We ran PBEsol+DMFT on Hf2TaMoC4 [I4/mmm] and found that its electronic specific heat coefficient is 6.328 mJ/(mol K²).

When CrFe5Pd2 [I4/mmm] (on the lattice of CrFe5Cu2) is calculated with PBEsol+DMFT, the electronic specific heat coefficient is 76.640 mJ/(mol K²).

We ran PBEsol+DMFT on a thin film exposing the (110) face of IrCo2Al (about 7 Å thick, with Ga for the outermost Al) and found that its electronic specific heat coefficient is 20.672 mJ/(mol K²).

We ran PBEsol+DMFT on La4Co3Zn [Pmm2] and found that its electronic specific heat coefficient is 33.952 mJ/(mol K²).

We ran PBEsol+DMFT on ZrNbI6 [C2/m] and found that its electronic specific heat coefficient is 65.800 mJ/(mol K²).

We ran PBEsol+DMFT on AlB2-type NbB2 [P6/mmm] (+6.75% shear strain between [1-100] and [11-20]) and found that its electronic specific heat coefficient is 2.583 mJ/(mol K²). Experiment gives unstrained NbB2 (P6/mmm) a Sommerfeld coefficient of 2.331 mJ/(mol K²).

When CoNi3 [R-3m] (+2.4% biaxial strain in the (0001) plane, other dimensions held) is calculated with PBEsol+DMFT, the electronic specific heat coefficient is 84.32 mJ/(mol K²).

We ran PBEsol+DMFT on TaNbGe [Fmmm] (on the lattice of TaNbSi) and found that its electronic specific heat coefficient is 4.752 mJ/(mol K²).

We ran PBEsol+DMFT on NbAl2 [P6/mmm] and found that its electronic specific heat coefficient is 4.662 mJ/(mol K²).

We ran PBEsol+DMFT on Zr3V3N4 [R32] and found that its electronic specific heat coefficient is 22.57 mJ/(mol K²).

When the (0001) face of Ta2Co3Au2 [R-3m] (6.6 Å film) is calculated with PBEsol+DMFT, the electronic specific heat coefficient is 55.230 mJ/(mol K²).

We ran PBEsol+DMFT on La2CoIrGe2 [P-4m2] and found that its electronic specific heat coefficient is 22.272 mJ/(mol K²).